First-principles data

When NbON [C2/m] is calculated with r2SCAN meta-GGA, the distance to the next valence band is 0.29 eV. When SmDyNBrCl2 [#12] is calculated with r2SCAN+rVV10, the distance to the next valence band is 0.49 eV.